r2SCAN+rVV10 run on (112)-oriented Cs₂N₃I surface [No. 127] finished: surface ionization energy = 5.0 eV
DFT-r2SCAN run on PbZrF6 [Cmme], (111) surface, ending in half a plane of F over F, half a plane of F and Pb, from the bulk band edges finished: surface ionization energy = 8.8 eV
DFT-r2SCAN run on (11-20)-oriented SnIn₂ZnO₆ surface [No. 146], top layer O, then O, O and ZnIn₂Sn, from the bulk band edges finished: surface ionization energy = 7.7 eV
DFT-HSE06 run on (101)-oriented ZnMgSi₂P₄ surface [No. 82], top layer half a layer of P, then Mg, from the bulk band edges finished: surface ionization energy = 5.2 eV
DFT-r2SCAN run on (111)-oriented K₂AsH surface [No. 63] finished: surface ionization energy = 2.8 eV
DFT-HSE06 run on C3H9F6N3O2V2 [P2221], (110) surface, ending in HF over HF and H2F, from the bulk band edges finished: surface ionization energy = 7.4 eV
DFT-HSE06 run on BaMgF4 [Cmcm], (110) surface, ending in F over Ba, from the bulk band edges finished: surface ionization energy = 8.4 eV
DFT-r2SCAN run on (010)-oriented CuYBaSe₃ surface [No. 11], 6.1 Å thick film finished: surface ionization energy = 4.4 eV
DFT-HSE06 run on (0001)-oriented ferroelectric Al₂BaO₄ surface, top layer Ba₃O₃, then BaO, from the bulk band edges finished: surface ionization energy = 5.7 eV
DFT-HSE06 run on CaLaAl3O7 [P21], (001) surface, ending in O over LaAlO, from the bulk band edges finished: surface ionization energy = 7.9 eV
DFT-r2SCAN run on (110)-oriented TiHf₂O₆ surface [No. 136] finished: surface ionization energy = 7.8 eV
DFT-HSE06 run on (1-10)-oriented C₂₂H₁₈CuN₁₀O₁₄S₄ surface [No. 2], top layer O, then half a layer of O₂N₂H₂, H, C₂O and N, from the bulk band edges finished: surface ionization energy = 6.6 eV
DFT-r2SCAN run on (010)-oriented CsHIF₇ surface [No. 2], 15.5 Å thick film finished: surface ionization energy = 8.4 eV
DFT-r2SCAN run on (100)-oriented Zn₂NCl surface [No. 33] finished: surface ionization energy = 5.8 eV
DFT-r2SCAN run on Y3AlO6 [Cmc21], (110) surface finished: surface ionization energy = 5.4 eV
DFT-HSE06 run on (011)-oriented β-V₂Cu₂O₇ surface, top layer O, then O and 3 O, from the bulk band edges finished: surface ionization energy = 9.0 eV
TM run on MoWSe₂Te₂, neutral Vac_{Te} in a sheet, cell size N_atoms = 36 (remark: doubtful) finished: ionization energy = 5.1 eV
r2SCAN+rVV10 run on (001)-oriented NbS₃-I surface [No. 2], top layer 2 S, then 2 S and Nb, from the bulk band edges finished: surface ionization energy = 5.0 eV
sX-LDA run on GaAl2B2N5 [Imm2], (010) surface, 7.1 Å film finished: surface ionization energy = 4.8 eV
DFT-HSE06 run on (001)-oriented C₁₄H₁₄Cl₂N₄Pb surface [No. 13], top layer H, then C, NH, C (out of CCl), 2 H, CH, C, H, C, H, CN, C, C, CN, H, C, H, C, CH, 2 H, CCl, NH, C, H, Pb, H, C, NH, CCl and 2 H, from the bulk band edges finished: surface ionization energy = 6.4 eV
DFT-HSE06 run on (001)-oriented LaC₆N₉ surface [No. 63], top layer N, then 2 C, from the bulk band edges finished: surface ionization energy = 7.8 eV
DFT-HSE06 run on (001)-oriented Cu₄SrS₃ surface [No. 63], top layer SrS, then Cu, from the bulk band edges finished: surface ionization energy = 3.8 eV
DFT-HSE06 run on Cu2CdSnSeS3 [Cm], (010) surface, ending in CuS over CdSnSeS, from the bulk band edges finished: surface ionization energy = 6.2 eV
r2SCAN+rVV10 run on Na(H3PO4)(HSO4) [P21], (101) surface, ending in Na over H, from the bulk band edges finished: surface ionization energy = 8.0 eV
r2SCAN+rVV10 run on (11-1)-oriented SmK₃As₂S₈ surface [No. 15], top layer half a layer of K, then half a layer of K, half a layer of K and 3 S, from the bulk band edges (remark: 4f levels left out) finished: surface ionization energy = 4.5 eV
r2SCAN+rVV10 run on ZrF4 [Cmcm], (010) surface finished: surface ionization energy = 10.9 eV
DFT-HSE06 run on ZnGa2SiAs4 [I-42m], (110) surface, ending in ZnSiAs2 over Ga2As2, from the bulk band edges finished: surface ionization energy = 5.4 eV
DFT-r2SCAN run on (100)-oriented Ag₂MgGeO₄ surface [No. 82], 7.5 Å thick film finished: surface ionization energy = 6.3 eV
DFT-HSE06 run on (101)-oriented HgCuAgSiS₄ surface [No. 82], top layer half a layer of Hg, then S, from the bulk band edges finished: surface ionization energy = 5.9 eV
r2SCAN+rVV10 run on HfGe2F8 [C2/m], (100) surface, ending in Ge over 3 F, from the bulk band edges finished: surface ionization energy = 7.6 eV
r2SCAN+rVV10 run on (110)-oriented ZnCdTe₂ surface [No. 122] finished: surface ionization energy = 5.5 eV
DFT-HSE06 run on (10-10)-oriented AlZnLa₃S₇ surface [No. 173], top layer half a layer of Zn, then S, from the bulk band edges finished: surface ionization energy = 6.1 eV